{"formula": "Ca6IrSr2(111)", "sg": "Fm-3m", "case": "19.5 Å thick layer", "xc": "PBEsol", "remark": "doubtful", "N(E) within ~0.2 eV of E_F [states/eV per atom]": 0.785}
{"formula": "F6Hg3Re", "sg": "C2/m", "xc": "r²SCAN+rVV10", "average Hg Bader charge [e]": 0.32, "average Re Bader charge [e]": 2.92, "average F Bader charge [e]": -0.64}